Calculated properties

[r²SCAN+rVV10] CH6ClN2NaO2 (Pmn21, orthorhombic): hole mass (along c) = 2.5 m_e, hole mass (along b) = 5.5 m_e
[r²SCAN+rVV10] Sc3AlO (Pm-3m, cubic), (110)-oriented surface: surface energy = 1.8 J/m²
[r²SCAN + SOC] LiSrAs (Pnma, orthorhombic), electrons: highest power factor over relaxation time (300 K) = 11 ×10¹⁰ W/(m K² s), highest power factor over relaxation time (600 K) = 33 ×10¹⁰ W/(m K² s), highest power factor over relaxation time (900 K) = 57 ×10¹⁰ W/(m K² s)
[r²SCAN+rVV10] Ca3As4 (Fdd2, orthorhombic): electrons per atom (filled shells, As 4s) = 1.8, band centre from the valence band top (filled shells, As 4s) = -10.31 eV, electrons per atom (filled shells, As 4p) = 4.1, band centre from the valence band top (filled shells, As 4p) = -2.32 eV
[r2SCAN] Ta3Se4 (C2/m, monoclinic): states at Fermi level with spin-orbit coupling = 0.43 per eV per atom
[r²SCAN+rVV10] TlBiP2Se6 (P21/c, monoclinic): electron mass (along c) = 0.39 m_e, electron mass (along b) = 1.0 m_e, electron mass (normal to the bc plane) = 5.7 m_e
[r2SCAN] La2Pd4GeSb3 (P-4m2): nearest neighbours (Pd–Ge) = 2.61 Å, nearest neighbours (Pd–Sb) = 2.61 Å, nearest neighbours (La–Sb) = 3.47 Å
[r²SCAN + SOC] CuGaSe2 (P3m1) (remark: The undoped crystal's own electrons and holes change the coefficient by 10 μV/K or more up to 10²⁰ per cm³ at 300 K, up to 10²¹ at 600 K and up to 10²¹ at 900 K, and the second set's often at heavier doping and lower temperature too. Those values, of which some even have their sign reversed, hang on the overlap, and on giving electrons and holes the same relaxation time. r2SCAN can close a real gap. HSE06 gives these bands no gap): undoped Seebeck coefficient with scattering by density of states (300 K) = -65 μV/K, undoped Seebeck coefficient with scattering by density of states (600 K) = -85 μV/K, undoped Seebeck coefficient with scattering by density of states (900 K) = -68 μV/K
[HSEsol+SOC] W3CrB4 (P1, triclinic), point defect Se_B (site 4 of 4), sublattice concentration 1/16: density of states within about 0.4 eV of the Fermi level = 0.329 states/eV per atom
[r2SCAN] Ba3B2N4 (P212121, orthorhombic), (011)-oriented surface, terminated by Ba over N, from the bulk band edges: surface ionization energy = 2.4 eV
[r2SCAN] Ag2Hf(BO3)2 (C2/m): energy above hull = 41 meV/atom, cohesive energy = 6.00 eV/atom, density = 6.58 g/cm³, formation energy with spin-orbit coupling = -2.218 eV/atom
[r2SCAN] Zr3Ru2Rh (P4/mmm, tetragonal): resistivity times mean free path along worst axis = 14.8 ×10⁻¹⁶ Ω m²
[r2SCAN] Mg2Ni6N (Fm-3m, cubic): unscreened plasma energy of free electrons = 2.50 eV, lowest plasmon = 13.46 eV, plasmonic quality −ε1/ε2 at 633 nm = 0.18, sunlight absorbed by an opaque piece = 43 %, daylight through a 10 nm film = 37 %, mean interband ε2 from 800 to 2500 nm = 50
[HSE06] CrPdP, (10-10) film, thickness ≈ 11 Å, W substituted for the outermost Cr: net magnetic moment = 0.6 μB per atom
[HSE06] Sc2Sn3N4 (P-3m1, trigonal): density of states within about 0.2 eV of the Fermi level = 0.100 states/eV per atom
[a thermal average over PBEsol's bands (fitted to HSE06's)] KHoS2 (R-3m, rhombohedral), carriers: electrons: electrons' conductivity mass on HSE06's bands = 0.546 mₑ